First-principles data

crystal	space group	method	result
C₁₆H₂₆NiO₂S₄	P1̄	r2SCAN+rVV10	volume of the conventional unit cell 466.0 Å³; number of formula units Z 1
ZnBa	Pm3̄m	DFT (PBEsol)	volume of the conventional unit cell (2 atoms) 63.24 Å³
GaBNAs	Pmc2₁	r2SCAN+SOC	volume of the conventional unit cell (Z = 2) 101.6 Å³; volume per atom 12.70 Å³
PdV₂SrO₈	P3̄	vdW-DF-cx	volume of the conventional unit cell (Z = 1) 155.1 Å³
HfZrMn2Rh2Ge2	P-4m2	hybrid DFT (HSE06)	volume of the conventional unit cell (8 atoms) 116.0 Å³
Bi₂TiHf₃P₂	P3m1	DFT (r2SCAN)	volume of the conventional unit cell (8 atoms) 165.2 Å³
AlPtSi	F4̄3m	DFT (r2SCAN)	volume of the conventional unit cell 195.0 Å³; number of atoms in the cell 12
Al₂PN	P4̄m2	DFT (LDA)	volume of the conventional unit cell (4 atoms) 58.00 Å³
WVGe₄	P4/mmm	DFT (r2SCAN)	volume of the conventional unit cell (Z = 1) 88.53 Å³; volume per atom 14.76 Å³
MnP (manganese phosphide)	P2₁3	DFT (PBE)	volume of the conventional unit cell 90.72 Å³; number of atoms in the cell 8
pyrochlore bismuth pyrotitanate	-	DFT (r2SCAN)	volume of the conventional unit cell 1100 Å³; number of formula units Z 8
As₂O₃ (arsenic(III) oxide)	P2₁2₁2₁	r2SCAN+D4	volume of the conventional unit cell 342.4 Å³; number of formula units Z 4
In₂AgCuTe₄	I4̄	PET-OMAD-S (machine-learned potential)	volume of the conventional unit cell (16 atoms) 502.7 Å³
ZrOSe	P213	DFT (PBEsol)	volume of the conventional unit cell 194.6 Å³; number of atoms in the cell 12; volume per atom 16.22 Å³
PtIr₃Ba₂	R3̄m	DFT (PBEsol)	volume of the conventional unit cell (hexagonal axes, Z = 3) 357.1 Å³
W₂BiEuO₉	Pnma	RPBE	volume of the conventional unit cell (52 atoms) 793.5 Å³
Ir (iridium)	R3̄m	GFN1-xTB (tight binding)	volume of the conventional unit cell (hexagonal axes, 9 atoms) 138.4 Å³; volume per atom 15.38 Å³
InSc₂LaN	P4/mmm	AM05	volume of the conventional unit cell 103.7 Å³; number of formula units Z 1
Be₂Li₂PSb	P4mm	PET-OMat-S (machine-learned potential)	volume of the conventional unit cell 92.37 Å³; number of atoms in the cell 6; volume per atom 15.39 Å³
M-neodymium tantalate	-	DFT (r2SCAN)	volume of the conventional unit cell (24 atoms) 319.0 Å³
PtSTe	P3m1	PBE+D3(BJ)	volume of the conventional unit cell (3 atoms) 60.09 Å³
Mg2ZnSi3N6	Cm	MACE-MPA-0 (machine-learned potential)	volume of the conventional unit cell (24 atoms) 263.9 Å³
BiSn₂Nb	C2	r2SCAN+rVV10	volume of the conventional unit cell 4261 Å³; number of atoms in the cell 160; volume per atom 26.63 Å³
BN	P-6m2	rev-vdW-DF2	volume of the conventional unit cell 35.35 Å³; number of atoms in the cell 4